First-principles data

CuHg<sub>2</sub>InS<sub>4</sub> (space group Cm), (100)-plane biaxial strain: -1.2%
functional: PET-OMat-S+D3(BJ) (machine-learned potential)
energy difference ΔE with respect to the unstrained lattice: 2.020 meV per atom
mean in-plane normal stress in the tension-positive convention: -1.165 GPa

Ba<sub>2</sub>IrTaO<sub>6</sub> (space group Fm-3m)
functional: DFT-HSE06
ε<sub>∞</sub>: 5.31
real part of the refractive index: 2.30
birefringence Δn: 0.000
electronic zero-frequency reflectivity R(0): 0.156
α<sub>e</sub>: 18.8 Å³ per formula unit

Sc<sub>4</sub>TaRh<sub>5</sub> (space group P4/mmm), neutral Sc vacancy defect, 2g site at (0, 0, 0.2), under Sc-rich conditions
functional: DFT-r2SCAN
defect formation enthalpy ΔH<sub>f</sub>: 2.69 eV

Sc<sub>2</sub>AlSe (space group R3m)
functional: DFT-r2SCAN
ΔE<sub>f</sub>: -0.96 eV per atom

Sc<sub>4</sub>Bi<sub>2</sub>SbAs (space group P2/m)
functional: r2SCAN+rVV10
interband contribution to ε<sub>2</sub> at 3 eV: 17
interband contribution to ε<sub>2</sub> at 5 eV: 8.2

TiSe<sub>2</sub> (space group R-3m)
functional: r2SCAN+rVV10
reflectance at 450 nm: 28 %
reflectance at 550 nm: 29 %
reflectance at 633 nm: 47 %
reflectance at 650 nm: 50 %

Co<sub>2</sub>Al<sub>5</sub> (space group P6<sub>3</sub>/mmc)
functional: vdW-DF2
ΔE<sub>f</sub>: -0.46 eV per atom
expt.: formation enthalpy = -294 kJ/mol, or -0.435 eV/atom (ε)

Ga<sub>6</sub>AlN<sub>3</sub>Sb<sub>4</sub> (space group R3m)
functional: DFT-r2SCAN
volume: 20.9 Å3/atom

YMg3Ru (space group P21/m)
functional: DFT-r2SCAN
hyperbolic bandwidth: 0.00 eV
interband ε<sub>2</sub> averaged over 800–2500 nm: 48

MgMnSe<sub>2</sub> (space group P-4m2), T = 300 K
functional: r2SCAN+rVV10
frequency at 50% cumulative lattice thermal conductivity: 39 1/cm
frequency at 90% cumulative lattice thermal conductivity: 86 1/cm

Ba3Ga2Sn4 (space group C2/m)
functional: DFT-r2SCAN
N(E<sub>F</sub>): 0.13 per eV per atom

Ba<sub>2</sub>LaNbO<sub>6</sub> (space group I4/m), [100] axis strained uniaxially by +1.6%
functional: PET-OMAD-S (machine-learned potential)
lowest Γ-point phonon frequency excluding acoustic modes (imaginary reported as negative): -81.22 1/cm

Sc<sub>2</sub>HfNiCu<sub>2</sub>Al<sub>3</sub> (space group Amm2), (001)-plane biaxial strain: +2.4%
functional: MS-PBEl
computed energy band gap: 0.00 eV

Zr5AgSb3 (space group P63/mcm), (10-10) surface, sites: 1
functional: RPA, on RPBE's structures
RPA adsorption energy of H: -1.09 eV

Ir1 O6 Sr2 Zr1 (space group I4/m)
functional: DFT-r2SCAN
mean-field transition temperature T<sub>MF</sub>: 334 K
T<sub>CW</sub>: 334 K
bandwidth of the spin-wave dispersion: 263 meV

Mg<sub>5</sub>Zn (space group R32)
functional: MS0
volume: 20.8 Å3/atom

Sc<sub>4</sub>RhAgAu<sub>2</sub> (space group R-3m)
functional: DFT-r2SCAN
C<sub>11</sub>: 166 GPa
C<sub>12</sub>: 94.5 GPa
C<sub>13</sub>: 83.7 GPa
C<sub>33</sub>: 178 GPa
C<sub>44</sub>: 23.5 GPa
C<sub>14</sub>: -4.7 GPa

Ca<sub>2</sub>YPt<sub>4</sub>Ge<sub>3</sub> (space group P-4m2)
functional: DFT-r2SCAN
principal EFG component V<sub>zz</sub> at the Ca site: 1.09 ×10²¹ V/m²
EFG asymmetry parameter η at the Ca site: 0.41
absolute value of the nuclear quadrupole coupling constant of calcium: 1.08 MHz
Ca NQR frequency ν<sub>NQR</sub> (highest line): 0.227 MHz
principal EFG component V<sub>zz</sub> at the Y site: 5.46 ×10²¹ V/m²
EFG asymmetry parameter η at the Y site: 0.00

Cu<sub>2</sub>HfIn (space group Fm-3m)
functional: PBEsol + spin-orbit coupling
temperature coefficient of resistance (TCR) at 300 K: 0.35 % per K
volume resistivity at 77 K: 2.6 μΩ·cm
resistivity of a 8 nm nanowire along the most favorable of the three axes at 300 K: 24 μΩ·cm
current-weighted MFP at 300 K: 9.6 nm
τ<sub>Drude</sub> (300 K): 13 fs
electron thermal conductivity k<sub>e</sub> at 300 K (WF law): 56 W/(m K)

Ag2Bi2K3Rb (space group Pm)
functional: DFT-HSE06
computed direct band gap: 1.57 eV
computed energy gap including spin-orbit interaction: 1.05 eV
computed direct band gap with SOC: 1.25 eV

monoclinic TbO(OH), conduction-band electrons
functional: r2SCAN + spin-orbit coupling
absolute Seebeck coefficient S(T = 300 K) at doping level N = 1e+18 cm⁻³: -396 μV K⁻¹
absolute Seebeck coefficient S(T = 300 K) at doping level N = 1e+19 cm⁻³: -206 μV K⁻¹
absolute Seebeck coefficient S(T = 300 K) at doping level N = 1e+20 cm⁻³: -66 μV K⁻¹
absolute Seebeck coefficient S(T = 300 K) at doping level N = 1e+21 cm⁻³: -34 μV K⁻¹

ZrNbNiP(0 1 0) (space group P2<sub>1</sub>/m), film thickness 8.9 Å
functional: PET-OMat-S (machine-learned potential)
surface energy σ: 2.15 J/m2

TlPbI<sub>3</sub> (space group Cmcm), hole carriers
functional: r2SCAN + spin-orbit coupling
absolute Seebeck coefficient S(T = 900 K) at doping level N = 1e+18 cm⁻³: 712 μV K⁻¹
absolute Seebeck coefficient S(T = 900 K) at doping level N = 1e+19 cm⁻³: 513 μV K⁻¹
absolute Seebeck coefficient S(T = 900 K) at doping level N = 1e+20 cm⁻³: 318 μV K⁻¹
absolute Seebeck coefficient S(T = 900 K) at doping level N = 1e+21 cm⁻³: 135 μV K⁻¹

Ag<sub>2</sub>HgSiS<sub>4</sub>(2 1 0) (space group Pna2<sub>1</sub>)
functional: DFT-r2SCAN
surface energy σ: 0.22 J/m2

Fm-3m YSb(100) on P42/mnm IrO2(110)
functional: r2SCAN+rVV10
work of separation W<sub>sep</sub>: 2.51 J/m2
smallest cross-interface atomic separation: 2.16 Å
contact potential difference (CPD): -1.95 eV

Rh2O3(II)-type Ga<sub>2</sub>O<sub>3</sub>, +2% [001] uniaxial strain, lateral dimensions fixed
functional: DFT-HSE06
remark: without LO-TO splitting
ω<sub>max</sub>(Γ): 711 1/cm
expt.: unstrained Ga2O3 (β, C2/m): highest zone-centre phonon = 763 cm⁻¹ (298 K, Ag(10), highest Raman-active mode)

SrPt<sub>2</sub>ZnAl (space group I-4m2)
functional: DFT-r2SCAN
lightness in the CIE L*a*b* color space: 80
CIE a*: 6
b*: 8
colour coordinate C* (CIELAB): 10

ZnInAsTe (space group R3m), Eu on In's site, in the growth that favours it most
functional: r2SCAN+rVV10 with HSE06 band edges
remark: further charges may be stable
energy of defect formation with the Fermi level at the gap centre: 2.34 eV

La<sub>2</sub>Y<sub>2</sub>Ag (space group I4/mmm)
functional: DFT-r2SCAN
reflectance trough wavelength: 580 nm
reflectance R(λ<sub>dip</sub>): 57 %

4H-SiC
functional: Meep, on r2SCAN with the gap of HSE06
extinction ratio of the wire-grid polariser at a wavelength of 248 nm: 2.1 dB
wire grid polarizer transmission (248 nm): 94 %

In<sub>3</sub>GaN<sub>4</sub> (space group Cm)
functional: DFT-r2SCAN
∂E<sub>g</sub>/∂p: 23.1 meV/GPa
computed volumetric deformation potential of the energy gap: -3.46 eV
computed derivative of the smallest direct gap with respect to ln V: -3.46 eV
bulk modulus: 150 GPa

Y<sub>2</sub>RhIrGa<sub>2</sub> (space group Pmc2<sub>1</sub>)
functional: DFT-r2SCAN
ΔE<sub>f</sub>: -0.94 eV per atom